Calculated properties

Crystal	Space group	Case	Functional	Result
Nb3Ta2	Fmmm, No. 69	-	DFT-r2SCAN	states at the Fermi level 1.34 per eV per atom
Mo5Ta4	P-3m1, No. 164	-	DFT-r2SCAN	resistivity from phonons at 300 K (in the basal plane) 4.892 μΩ cm; resistivity from phonons at 300 K (along c) 6.341 μΩ cm; electron-phonon coupling constant λ 0.226; electrons' mean free path at 300 K 17.70 nm
CoNi2O24P6Ti3	P1, No. 1	-	r2SCAN+U	volume 12.0 Å³ per atom
Eu(OH)Br	C2/m	-	DFT-r2SCAN	magnetisation 1.02 T
FK5O13Si4Y2	P2_1/m, No. 11	self-trapped hole (STH)	DFT-r2SCAN	trapping energy 0.89 eV; level above valence band 2.14 eV; distortion energy 1.25 eV
CuLuO3	Pnma, No. 62	-	DFT-r2SCAN	rms displacement along one axis at 298 K (Lu) 0.066 Å; rms displacement along one axis at 298 K (Cu) 0.066 Å; rms displacement along one axis at 298 K (O) 0.075 Å
Na2Nb4O19Se4	P-1, No. 2	-	DFT-r2SCAN	elastic constant (C24) 2.6 GPa; elastic constant (C25) 0.0 GPa; elastic constant (C26) -26.3 GPa; elastic constant (C34) 22.9 GPa; elastic constant (C35) -1.1 GPa; elastic constant (C36) -11.5 GPa
rhombohedral yttrium oxyfluoride	-	-	DFT-r2SCAN	mean Bader basin volume (Y) 12.1 Å³; mean Bader basin volume (O) 14.5 Å³; mean Bader basin volume (F) 12.7 Å³